First-principles data

DFT (r2SCAN) predicts that SrNpN$_3$ (space group C2/m, #12) has a calculated direct band gap with SOC of 0.22 eV.
r2SCAN+rVV10 predicts that C6H10INO2 (space group P-1) has a calculated direct band gap with SOC of 3.86 eV.
DFT (r2SCAN) gives SrInTaO5 (space group C2/c) a calculated direct band gap with SOC of 3.34 eV.
DFT (r2SCAN) gives Na$_2$TlYF$_8$ (space group Pmmm, #47) a calculated direct band gap with SOC of 3.77 eV.
DFT (r2SCAN) predicts that Ca$_2$LaSbO$_6$ (space group P2$_1$/c, #14) has a calculated direct band gap with SOC of 4.67 eV.
DFT (r2SCAN) predicts that Ba$_2$AlPaO$_6$ (space group Fm$\bar{3}$m, #225) has a calculated direct band gap with SOC of 3.42 eV.
DFT (r2SCAN) predicts that Sn$_2$B$_2$O$_5$ (space group P1, #1) has a calculated direct band gap with SOC of 2.62 eV.